Simulation summary

| Formula | Symmetry | Method | Shortest Co–Ni bond length [Å] | Shortest Ni–Pt bond length [Å] |
|---|---|---|---|---|
| CoNi4Pt3 | C2/m | r²SCAN | 2.51 | 2.56 |